First-principles data

Within DFT-r2SCAN, GaCr6Si [No. 200] (remark: With all its spins parallel, the crystal lies 53 meV per spin above this order in r2SCAN, which is far less than in the model. So its spins don't follow the model, and none of these values can be relied on) is found to have a θ_CW of -3430 K. Within DFT-r2SCAN, AgCaGe2O6 [No. 15] is found to have a θ_CW of 1.3 K. Within r2SCAN+rVV10, C22H32CoN2O10 [No. 1] is found to have a θ_CW of -0.37 K. Within r2SCAN+U, InCoLiF6 [No. 102] is found to have a θ_CW of -0.94 K.